Simulation summary

InAlPBi (space group P222_1, orthorhombic)
functional: PBEsol
lowest optical phonon at the zone centre (negative if imaginary): 33.74 cm⁻¹
mean linear thermal expansion coefficient at 300 K: 3.833 10⁻⁶/K
mean Grüneisen parameter at 300 K: 0.448
heat capacity at constant pressure at 300 K: 92.20 J/(mol K)
entropy at 298.15 K: 146.60 J/(mol K)

In3PAs2 (space group Imm2, orthorhombic)
functional: PBEsol
lowest optical phonon at the zone centre (negative if imaginary): 48.37 cm⁻¹
mean linear thermal expansion coefficient at 300 K: 4.888 10⁻⁶/K
mean Grüneisen parameter at 300 K: 0.606
heat capacity at constant pressure at 300 K: 140.88 J/(mol K)
entropy at 298.15 K: 221.58 J/(mol K)

Zr3In (space group Pm-3n, cubic)
functional: PET-OMAD-S (machine-learned potential)
lowest optical phonon at the zone centre (negative if imaginary): 81.13 cm⁻¹
mean linear thermal expansion coefficient at 300 K: 11.81 10⁻⁶/K
mean Grüneisen parameter at 300 K: 1.797
heat capacity at constant pressure at 300 K: 98.88 J/(mol K)
entropy at 298.15 K: 162.76 J/(mol K)

hexagonal WSi2
functional: PET-OMAD-S (machine-learned potential)
lowest optical phonon at the zone centre (negative if imaginary): 140.2 cm⁻¹
mean linear thermal expansion coefficient at 300 K: 7.537 10⁻⁶/K
thermal expansion coefficient across the c axis at 300 K: 8.204 10⁻⁶/K
thermal expansion coefficient along the c axis at 300 K: 6.202 10⁻⁶/K
mean Grüneisen parameter at 300 K: 1.815
heat capacity at constant pressure at 300 K: 65.37 J/(mol K)
lab value: WSi2 (I4/mmm): linear thermal expansion coefficient = 8.21 10⁻⁶/K (273 to 1273 K), heat capacity = 15.35 cal/(mol K) (293 K); WSi2 (tetragonal, I4/mmm): linear thermal expansion coefficient = 7.5 10⁻⁶/K (single crystal, in the basal plane, 293 to 1073 K), linear thermal expansion coefficient = 9.7 10⁻⁶/K (single crystal, along c, 293 to 1073 K)